DFT results

| Crystal | Space group | Case | Method | Volume [A^3/atom] |
|---|---|---|---|---|
| MgAgZn₂ | Pmmn | - | DFT-r2SCAN | 16.0 |
| InSbTe₃ | Cm | - | rVV10 | 33.3 |
| BaPbNb₂O₆ | Fm3̄m | at 7.5 GPa | SOGGA | 12.8 |
| BaTa₄S₆ | P4/mmm | - | DFT-PBEsol | 19.2 |
| ScAl₂Ge₂ | P3̄m1 | - | DFT-r2SCAN | 19.2 |
| FePd6Ni2 | Fmmm | +2.4% biaxial strain in the (001) plane | EAM (force field) | 13.9 |
| V₂Mo₆Al | C2/m | - | DFT-r2SCAN | 15.0 |
| Al2B2P3As | P3m1 | - | DFT-PBEsol | 16.2 |
| Al₃Mo₂Cu | P4/mmm | -2% biaxial strain in the (001) plane | r2SCAN+D3(BJ)-ATM | 14.3 |
| Pd₂ZrGa | Fm3̄m | - | MACE-MPA-0 (a learned potential that was trained on PBE), at its own relaxed structure and not DFT's | 16.9 |
| TaMn₂B₄ | Immm | - | DFT-PBEsol | 8.6 |
| ScInO₃ | R3c | - | r2SCANh | 12.1 |